Simulation summary

Calculations on ordered Ge<sub>0.9</sub>Si<sub>0.1</sub> (I-4m2) (+2.25% shear strain between [001] and [110]) with PBE yield a strain energy of 2.063 meV/atom and a shear stress τ of 1.248 GPa.

With MEAM (force field), we obtain for 3C-carborundum (F-43m) (-3.6% biaxial strain in the (001) plane, other dimensions held) a strain energy of 49.03 meV/atom and a direction-averaged in-plane stress σ<sub>ip</sub> (positive for tension) of -22.66 GPa.